Within LDA, ScZr2Mg [I-4m2, No. 119] is found to have a theoretical band-gap energy of 0.00 eV. Within r2SCAN+rVV10, Cs2CdTiS4 [Fddd, No. 70] is found to have a S quadrupolar coupling constant CQ (absolute value) of 9.86 MHz and a position of the highest-frequency peak in the sulfur NQR spectrum of 4.98 MHz.